Computed values

compound, space group, system, method, remark, result
C2/m AlWO4(20-1) on F-43m GaAs(110), -, -, r2SCAN+rVV10, -, separation work 0.452 J/m2; minimum distance across the interface d_min 1.84 Å; interfacial dipole 1.14 eV
Bi₂Ni₄ZrHf₂Sb₂, I4̄2m, -, r²SCAN, -, E_hull 17 meV per atom; cohesive energy of the solid 4.77 eV per atom; D_calc 9.90 g/cm3; energy of formation including the spin-orbit interaction -0.501 eV per atom
Ga₅P₄Sb, R3m, under 4.5 GPa pressure, HISS+SOC, -, average volume per atom 21 Å^3/atom
(011̄2)-oriented Ti₃Sc₅N₈ surface, R3̄m, -, the study of adsorption in HSE06 (starting from r2SCAN's structures), on one of two sides that nearly tie, E_ads(O) from HSE06 0.19 eV
C22H10Br2F4, P-1, -, r2SCAN+rVV10, -, bromine electric field gradient (Vzz) 84.8 ×10²¹ V/m²; (Vxx − Vyy)/Vzz at the Br site 0.10; abs(CQ) for Br 633 MHz; position of the highest-frequency peak in the bromine NQR spectrum 317 MHz
Sn₅Ge₄Si, Cm, "neutral Sn-site vacancy (V_Sn) (site 5 of 5), 30-atom simulation cell, with respect to the elemental phases", r²SCAN, -, defect formation energy 2.7 eV
(111)-oriented ReWTa₂ surface, Fm3̄m, -, r²SCAN, -, surface energy per unit area 3.7 J/m2
NiZn3, P63/mmc, -, r²SCAN, -, nickel electric field gradient (Vzz) -0.94 ×10²¹ V/m²; (Vxx − Vyy)/Vzz at the Ni site 0.00; abs(CQ) for Ni 3.70 MHz; position of the highest-frequency peak in the nickel NQR spectrum 1.85 MHz; zinc electric field gradient (Vzz) 1.32 ×10²¹ V/m²; (Vxx − Vyy)/Vzz at the Zn site 0.44
Tl3Mg2USe6, C2/m, -, r2SCAN+rVV10, -, E_hull 0.0 meV per atom; cohesive energy of the solid 3.83 eV per atom; D_calc 7.17 g/cm3; energy of formation including the spin-orbit interaction -1.057 eV per atom
FePtAl, Cmcm, -, r²SCAN, -, Fermi-level density of states 0.37 per eV per atom
Nd₂CoS₂O₁₄Te₂, P1̄, -, r2SCAN+U, -, average volume per atom 15 Å^3/atom
Ca3ZnAl4O10, Pca21, -, r²SCAN, -, modulus of rigidity 59.8 GPa; Young's modulus (Y) 151 GPa; Poisson ratio 0.26; D_calc 3.28 g/cm3; bulk modulus (K) 104 GPa; universal anisotropy 0.08
AuRh₂Y₆, Immm, -, r²SCAN, -, "plasma energy ħω_p 1.56 eV; rms electron group velocity at EF 1.54 ×10⁵ m/s; ρλ 34.0 ×10⁻¹⁶ Ω m²; ωp,min 1.40 eV; plasma frequency along the direction where it is highest 1.71 eV; resistivity–mean free path product along the best axis 29.7 ×10⁻¹⁶ Ω m²"
Ti2ZnIn, P4/mmm, -, HSE, -, lowest zone-center optical phonon frequency (negative if imaginary) 139.2 cm^-1
Np₂CsCl₆, C2/m, -, r2SCAN+rVV10, -, effective DOS Nv (T = 300 K) 1.6e+20 per cm³; valence-band separation Ev1 − Ev2 within the VBM spin channel 0.85 eV
MgVF5, C2/c, on the lattice of MgInF5, r²SCAN, -, average nearest-neighbour interatomic distance 1.963 Å; mean distance between the vanadium site and the 7 closest atoms 2.107 Å
Ni₂Mg₃Gd₂, Cmmm, -, r²SCAN, -, mean Gd Bader volume 19.8 Å^3; mean Mg Bader volume 22.5 Å^3; mean Ni Bader volume 22.6 Å^3
ReSnS₄, Pmma, -, DFT-LDA, -, electronic density of states near the Fermi level (within about 0.4 eV) 0.386 states/eV per atom
MoHf₂, Cmcm, under uniaxial strain of +2% in the [010] direction, MACE-MPA-0 (machine-learned potential), -, average volume per atom 20 Å^3/atom
NpSrTl₂Se₄, P2/m, -, r2SCAN+rVV10, -, Np–Se nearest-neighbor distance 2.79 Å; Sr–Se nearest-neighbor distance 3.06 Å; Tl–Se nearest-neighbor distance 3.21 Å
CuSe3O9, Cc, -, r²SCAN, -, stiffness coefficient c11 46.8 GPa; stiffness coefficient c12 2.0 GPa; stiffness coefficient c13 0.8 GPa; stiffness coefficient c22 38.1 GPa; stiffness coefficient c23 15.0 GPa; stiffness coefficient c33 23.0 GPa
ScMg17Ge9, I-4m2, -, r²SCAN, -, average volume per atom 22 Å^3/atom
Y₂AsSe, R3̄m, -, r²SCAN, -, bulk modulus B 81 GPa
HfMnCuSe₄, Imma, -, r²SCAN, "may be too low, without LO-TO splitting", highest phonon frequency ω_max 235 cm^-1